Calculated properties

Cd2ZnS2Se [Imm2] by PET-OMat-S+D3(BJ) (machine-learned potential) => unit cell volume 290.9 Å³, number of atoms in the cell 12
K2La2Sn3O10 [I4/mmm] by CHGNet 0.3.0 (machine-learned potential) => unit cell volume 516.1 Å³, number of atoms in the cell 34, volume per atom 15.18 Å³
BaIn2Si2 [P4mm] by PW91 => unit cell volume (5 atoms) 161.8 Å³
Cs2LiLuCl6 [Fm-3m] by DFT-PBEsol => unit cell volume 1088 Å³, number of atoms in the cell 40
TaPd2 [Fmmm] by PET-OMAD-S (machine-learned potential) => unit cell volume 185.9 Å³, number of formula units Z 4
HfCrIr6 [P4/mmm] by r²SCAN-L => unit cell volume (8 atoms) 118.1 Å³
Sr2Bi5O8Cl3 [P4mm] by r²SCAN+rVV10 => unit cell volume 332.5 Å³, number of atoms in the cell 18
Pt3AgRh4 [P2/m] by PET-OMat-S (machine-learned potential) => unit cell volume 120.3 Å³, number of atoms in the cell 8
ordered InSb0.5As0.5 [P-4m2] by DFT-PBEsol => unit cell volume 125.5 Å³, number of atoms in the cell 4
VW8O25 [P-1] by DFT-r2SCAN => unit cell volume (68 atoms) 930.9 Å³, volume per atom 13.69 Å³
niobium oxyphosphate [Imm2] by DFT-r2SCAN => unit cell volume (Z = 2) 168.3 Å³
Li4CuCo5O12 [C2/m] by r²SCAN+U => unit cell volume 392.5 Å³, number of atoms in the cell 44